First-principles data

rhombohedral CsScS2 (R3m) by r2SCAN => cell volume V (hexagonal axes, 12 atoms) 312.0 Å³, volume per atom 26.00 Å³
Y5Co2Ge (I4/mcm) by r2SCAN => cell volume V 761.0 Å³, number of formula units Z 4, volume per atom 23.78 Å³
VRu2Zn (P4/mmm) by HSE06 => cell volume V 52.88 Å³, number of atoms in the cell 4
Sr4Pb3O10 (I4/mmm) by PBEsol => cell volume V (34 atoms) 528.0 Å³
hexagonal hafnium digermanide (P6222) by PBEsol => cell volume V (Z = 3) 155.1 Å³, volume per atom 17.23 Å³
monoclinic Ba2SrPbSe4 (P2/m) by LDA => cell volume V 251.1 Å³, number of formula units Z 1, volume per atom 31.38 Å³
cubic ZnTiRh2 (Fm-3m) by LDA => cell volume V (Z = 4) 212.9 Å³
SrAgPd2Ga (I-4m2) by PET-OMAD-S (machine-learned potential) => cell volume V 203.4 Å³, number of atoms in the cell 10, volume per atom 20.34 Å³
CuAu-type LiBi by r2SCAN => cell volume V 47.90 Å³, number of atoms in the cell 2
Sb2Se2Te (C2/m) by PET-OMAD-S+D3(BJ) (machine-learned potential) => cell volume V (Z = 2) 263.0 Å³
CsNbO3 (R3m) by vdW-DF-cx => cell volume V (hexagonal axes) 224.5 Å³, number of formula units Z 3
K3CuPd2F9 (C2/m) by r2SCAN+U => cell volume V (Z = 2) 439.5 Å³
tetragonal InBiNb2O8 (I-4) by GAM => cell volume V 316.1 Å³, number of formula units Z 2
Cr3Si-type trimolybdenum silicide by PET-OMat-S (machine-learned potential) => cell volume V (8 atoms) 117.9 Å³
hexagonal boron phosphide (P63/mmc) by optB88-vdW => cell volume V 65.00 Å³, number of formula units Z 2
tetragonal Cs2WOCl5 (I4mm) by PBEsol => cell volume V (Z = 2) 516.2 Å³
trigonal AlGa2Sb3 (P3m1) by PBEsol => cell volume V 173.0 Å³, number of formula units Z 1
MgHg3Ir2Cu6 (R3m) by r2SCAN => cell volume V (hexagonal axes, 36 atoms) 540.7 Å³
Ti7O11N2 (C2/m) by HSE06 => cell volume V 454.0 Å³, number of formula units Z 2
tetragonal TaWRu3Co3 (P4mm) by LDA => cell volume V 100.4 Å³, number of atoms in the cell 8
tetragonal PbZnHg2S4 (I-42m) by PBEsol => cell volume V (Z = 2) 407.0 Å³, volume per atom 25.44 Å³
orthorhombic MoW3 (Immm) by r2SCAN+SOC => cell volume V 126.8 Å³, number of formula units Z 2, volume per atom 15.85 Å³
tetragonal Li2HgAl (P4/mmm) by r2SCAN => cell volume V (4 atoms) 65.20 Å³
tetragonal K2Ga2Pb (I4/mmm) by r2SCAN => cell volume V 663.8 Å³, number of formula units Z 4
D022 TaNi3 (I4/mmm) by PBE => cell volume V (8 atoms) 99.11 Å³, volume per atom 12.39 Å³
rhombohedral La2SnBr2 (R-3m) by r2SCAN+rVV10 => cell volume V (hexagonal axes) 534.8 Å³, number of formula units Z 3
SrEuSi4 (I-4m2) by PET-OMat-S (machine-learned potential) => cell volume V (Z = 2) 262.8 Å³
orthorhombic MnFe3Ni2Ge2 (Fmmm) by PET-OMat-S (machine-learned potential) => cell volume V 384.7 Å³, number of formula units Z 4
CuAu-ordered AlGaAs2 (P-4m2) by PET-OMAD-S (machine-learned potential) => cell volume V 91.35 Å³, number of formula units Z 1
cubic Mg4Ni3AgSb4 (P-43m) by LDA => cell volume V 221.0 Å³, number of formula units Z 1, volume per atom 18.42 Å³
rhombohedral BaBi2Te4 (R-3m) by LDA => cell volume V (hexagonal axes) 733.1 Å³, number of formula units Z 3
CuZn4O5 (I-4m2) by SevenNet-0 (machine-learned potential) => cell volume V 245.6 Å³, number of formula units Z 2, volume per atom 12.28 Å³